Computed values

| Compound | Space group | System | Method | Remark | Result |
|---|---|---|---|---|---|
| Sn₀.₅₆Al₀.₃₉In₀.₀₅O₁.₇₈ glass | - | - | r²SCAN+rVV10 | a learned potential made the glass | vibrational entropy at 300 K 2.06 k_B per atom; zero-point vibrational energy (ZPVE) 76.5 meV/atom |
| ScHf5Co6 | Immm | - | DFT (r2SCAN) | - | distance to the convex hull 0.0 meV/atom; E_coh 5.76 eV atom⁻¹; electronic density of states at the Fermi level N(EF) 0.36 per eV per atom; bare Sommerfeld coefficient 10.2 mJ/(mol K²); D_calc 11.28 g cm⁻³; ΔEf with SOC -0.418 eV atom⁻¹ |
| Y3Ni2Sn2 | Immm | - | DFT (r2SCAN) | - | distance to the convex hull 78 meV/atom; E_coh 4.65 eV atom⁻¹; electronic density of states at the Fermi level N(EF) 0.46 per eV per atom; bare Sommerfeld coefficient 7.63 mJ/(mol K²); D_calc 6.31 g cm⁻³; ΔEf with SOC -0.624 eV atom⁻¹ |
| TiMnCu4Zn2 | P4/mmm | - | DFT (r2SCAN) | - | distance to the convex hull 38 meV/atom; E_coh 3.41 eV atom⁻¹; electronic density of states at the Fermi level N(EF) 0.49 per eV per atom; bare Sommerfeld coefficient 9.28 mJ/(mol K²); D_calc 7.81 g cm⁻³ |
| C₃Cr₂Ti₂ | R3̄m | - | PBEsol+DMFT | - | γ 15.029 mJ/(mol K²) |
| CrI₄K₂ | I4/mmm | - | r²SCAN+U+rVV10 | - | distance to the convex hull 59 meV/atom; electronic density of states at the Fermi level N(EF) 0.10 per eV per atom; bare Sommerfeld coefficient 1.75 mJ/(mol K²); D_calc 3.82 g cm⁻³; ΔEf with SOC -1.138 eV atom⁻¹ |
| NbYZr₂ | P4/mmm | - | DFT (r2SCAN) | - | distance to the convex hull 140 meV/atom; E_coh 5.34 eV atom⁻¹; electronic density of states at the Fermi level N(EF) 1.17 per eV per atom; bare Sommerfeld coefficient 11.00 mJ/(mol K²); D_calc 6.28 g cm⁻³ |
| AgCu₃Y₂ | P4mm | - | DFT (r2SCAN) | - | distance to the convex hull 98 meV/atom; E_coh 3.96 eV atom⁻¹; electronic density of states at the Fermi level N(EF) 0.38 per eV per atom; bare Sommerfeld coefficient 5.34 mJ/(mol K²); D_calc 7.16 g cm⁻³ |
| BaBeSi | Pnma | - | DFT (PBEsol) | - | wavenumber of the lowest-lying optical phonon at the Brillouin zone centre (negative if imaginary) 50.94 cm⁻¹; mean coefficient of linear thermal expansion at T = 300 K 11.79 ppm/°C; Grüneisen γ(300 K) 0.962; Cp (300 K) 66.27 J/(mol K); S(298.15 K) 94.62 J/(mol K) |
| AlCCrZr | P6̄m2 | - | PBEsol+DMFT | - | γ 12.424 mJ/(mol K²) |
| Ir₂MnSn₄ | R3̄m | lattice parameters set to MnIr₂Al₄ values | PBEsol+DMFT | - | γ 5.082 mJ/(mol K²) |
| TaSiAs | P4/nmm | - | DFT (PBEsol) | - | S(298.15 K) 78.96 J/(mol K) |
| Al₂Ni | Immm | (100) face, 4.7 Å slab | PBEsol+DMFT | - | γ 1.788 mJ/(mol K²) |
| NiTaP2 | P63/mmc | - | PBEsol+DMFT | - | γ 4.028 mJ/(mol K²) |
| AlB₄Sc | Pbam | - | DFT (r2SCAN) | - | distance to the convex hull 0.0 meV/atom; E_coh 5.93 eV atom⁻¹; electronic density of states at the Fermi level N(EF) 0.16 per eV per atom; bare Sommerfeld coefficient 2.22 mJ/(mol K²); D_calc 3.41 g cm⁻³ |
| MnGaMoO6 | P42nm | - | r²SCAN+U | - | molar heat capacity at constant volume at 50 K 11.7 J/(mol K); molar heat capacity at constant volume at 100 K 49.5 J/(mol K); molar heat capacity at constant volume at 200 K 120.6 J/(mol K); molar heat capacity at constant volume at 298 K 162.0 J/(mol K); molar heat capacity at constant volume at 600 K 205.2 J/(mol K); molar heat capacity at constant volume at 1000 K 216.9 J/(mol K) |
| Ca₈Pd₅Pt | I4̄ | - | DFT (r2SCAN) | - | distance to the convex hull 59 meV/atom; E_coh 3.69 eV atom⁻¹; electronic density of states at the Fermi level N(EF) 0.31 per eV per atom; bare Sommerfeld coefficient 10.4 mJ/(mol K²); D_calc 5.09 g cm⁻³; ΔEf with SOC -0.613 eV atom⁻¹ |
| Pd₃SeTe | R3 | - | PBEsol+DMFT | - | γ 4.330 mJ/(mol K²) |
| TlHoSe2 | R-3m | - | r²SCAN+rVV10 | - | molar heat capacity at constant volume at 50 K 53.2 J/(mol K); molar heat capacity at constant volume at 100 K 81.6 J/(mol K); molar heat capacity at constant volume at 200 K 94.4 J/(mol K); molar heat capacity at constant volume at 298 K 97.2 J/(mol K); molar heat capacity at constant volume at 600 K 99.2 J/(mol K); molar heat capacity at constant volume at 1000 K 99.6 J/(mol K) |
| CuFeIrO₆ | P3̄1c | - | r²SCAN+U | - | distance to the convex hull 130 meV/atom; electronic density of states at the Fermi level N(EF) 0.31 per eV per atom; bare Sommerfeld coefficient 6.48 mJ/(mol K²); D_calc 7.34 g cm⁻³; ΔEf with SOC -0.921 eV atom⁻¹ |
| Au₉Ca₂SnZn₂ | C222 | - | DFT (r2SCAN) | - | distance to the convex hull 33 meV/atom; E_coh 3.37 eV atom⁻¹; electronic density of states at the Fermi level N(EF) 0.38 per eV per atom; bare Sommerfeld coefficient 12.5 mJ/(mol K²); D_calc 12.94 g cm⁻³; ΔEf with SOC -0.435 eV atom⁻¹ |
| CoIrO₆Pb | P3̄1c | - | PBEsol+DMFT | - | γ 16.038 mJ/(mol K²) |
| IrZr | Cmcm | - | r²SCAN, harmonic | - | band-edge frequency ratio f_upper/f_lower of the first phononic bandgap calculated with r2SCAN (1 if no gap exists) 1; vibrational zero-point energy at the r²SCAN level 26.1 meV/atom; DFT (r2SCAN) vibrational entropy at T = 298 K 74.4 J/(mol K) |
| AlPdSc | Pnma | - | DFT (r2SCAN) | - | distance to the convex hull 0.0 meV/atom; E_coh 4.80 eV atom⁻¹; electronic density of states at the Fermi level N(EF) 0.45 per eV per atom; bare Sommerfeld coefficient 3.15 mJ/(mol K²); D_calc 5.62 g cm⁻³ |
| Bi₂CoHf₃Zr₃ | P6̄2m | - | PBEsol+DMFT | - | γ 16.722 mJ/(mol K²) |
| MnPtRh₆ | P4/mmm | - | DFT (r2SCAN) | - | distance to the convex hull 76 meV/atom; E_coh 5.31 eV atom⁻¹; electronic density of states at the Fermi level N(EF) 1.26 per eV per atom; bare Sommerfeld coefficient 23.84 mJ/(mol K²); D_calc 12.93 g cm⁻³; ΔEf with SOC -0.118 eV atom⁻¹ |
| Ge₅Rh₃Sc₂ | Cmc2₁ | - | DFT (r2SCAN) | - | distance to the convex hull 43 meV/atom; E_coh 5.10 eV atom⁻¹; electronic density of states at the Fermi level N(EF) 0.35 per eV per atom; bare Sommerfeld coefficient 8.3 mJ/(mol K²); D_calc 7.70 g cm⁻³ |
| Al₄IrLu₂Ni | Amm2 | -1.5% (010) biaxial strain | PBEsol+DMFT | - | γ 11.568 mJ/(mol K²) |
| Co₂Ta | Fd3̄m | +1.5% (001) biaxial strain | PBEsol+DMFT | - | γ 18.225 mJ/(mol K²) |
| CrDyO₄ | I4₁22 | - | r²SCAN+U | - | molar heat capacity at constant volume at 50 K 19.2 J/(mol K); molar heat capacity at constant volume at 100 K 52.2 J/(mol K); molar heat capacity at constant volume at 200 K 92.4 J/(mol K); molar heat capacity at constant volume at 298 K 112.8 J/(mol K); molar heat capacity at constant volume at 600 K 136.8 J/(mol K); molar heat capacity at constant volume at 1000 K 144.6 J/(mol K) |
| amorphous Al71Nb29 oxide | - | - | r²SCAN+rVV10 | a learned potential made the glass | vibrational entropy at 300 K 1.78 k_B per atom; zero-point vibrational energy (ZPVE) 84.8 meV/atom |
| AuCoSi₂Sr₂ | P4̄m2 | - | PBEsol+DMFT | not the ground state | γ 23.394 mJ/(mol K²) |